Simulation summary

With r2SCAN meta-GGA, we obtain for Fe2GaAl (space group I4/mmm) a total spin moment of 0.00 μB per formula unit.

Calculations on tetragonal Sr5Ag2Zn (space group No. 140) with r2SCAN meta-GGA yield a total spin moment of 0.04 μB per formula unit.

Calculations on tetragonal FeSbO4 (space group No. 109) with r2SCAN+U yield a total spin moment of 0.00 μB per formula unit.

Calculations on rhombohedral SrTi(BO3)2 (space group No. 148) with r2SCAN+rVV10 yield a total spin moment of 0.00 μB per formula unit.

With HSE06 hybrid DFT, we obtain for tetragonal LiGaSi2N4 (space group No. 82) a total spin moment of 0.00 μB per formula unit.

Calculations on hexagonal UPdGa (space group No. 189) with optB88-vdW+SOC (remark: other calculations of this phase find no net moment) yield a total spin moment of 1.82 μB per formula unit.

Calculations on hexagonal VMnP (space group No. 189) with r2SCAN meta-GGA yield a total spin moment of 0.73 μB per formula unit.

With GGA-PBE, we obtain for hexagonal Mo3Co3As2P (space group No. 189) a total spin moment of 0.00 μB per formula unit.

With vdW-DF3-opt2, we obtain for monoclinic TaS3 (space group No. 11) a total spin moment of 0.00 μB per formula unit.

Calculations on Fe2CoPd3 (space group Cmmm) with r2SCAN meta-GGA yield a total spin moment of 9.57 μB per formula unit.

With HSE06 hybrid DFT, we obtain for rhombohedral LiFeO3 (space group No. 148) a total spin moment of 0.00 μB per formula unit.

With r2SCAN meta-GGA, we obtain for monoclinic Co4GeP3 (space group No. 11) (remark: the magnetic order is undecided) a total spin moment of 0.47 μB per formula unit.